Computed values

When NaLiTaNbO6 [R3] is calculated with SevenNet-0 (machine-learned potential), the volume of the conventional unit cell (hexagonal axes) is 355.3 Å³, the number of atoms in the cell is 30 and the volume per atom is 11.84 Å³. When CdMg2SeTe2 [No. 119] is calculated with DFT (PBEsol), the volume of the conventional unit cell is 372.8 Å³ and the number of atoms in the cell is 12. We ran SCAN on GaSb and found that its volume of the conventional unit cell (Z = 4) is 227.5 Å³. When Ba5In4Te4S7 [No. 44] is calculated with HSEsol, the volume of the conventional unit cell is 1236 Å³ and the number of formula units Z is 2. When EuHCl [P4/nmm] is calculated with r2SCAN meta-GGA, the volume of the conventional unit cell is 111.6 Å³ and the number of formula units Z is 2. When InGa2P3 [No. 44] is calculated with DFT (PBE), the volume of the conventional unit cell is 271.1 Å³, the number of formula units Z is 2 and the volume per atom is 22.59 Å³. We ran PET-OMat-S (machine-learned potential) on Ti4CrAlN2 [No. 187] and found that its volume of the conventional unit cell (Z = 1) is 103.0 Å³. We ran r2SCAN meta-GGA on Cs2O [No. 225] and found that its volume of the conventional unit cell (12 atoms) is 371.3 Å³ and its volume per atom is 30.94 Å³. When RbPa2SbS8 [No. 8] is calculated with r2SCAN+rVV10, the volume of the conventional unit cell (Z = 2) is 606.2 Å³ and the volume per atom is 25.26 Å³. We ran r2SCAN+rVV10 on MnI2 [No. 164] and found that its volume of the conventional unit cell (3 atoms) is 100.1 Å³. When Li3BP2O8 [No. 2] is calculated with r2SCAN meta-GGA, the volume of the conventional unit cell (Z = 2) is 278.9 Å³. When In3GaAs2Sb2 [No. 12] is calculated with DFT (PBEsol), the volume of the conventional unit cell is 381.9 Å³ and the number of atoms in the cell is 16.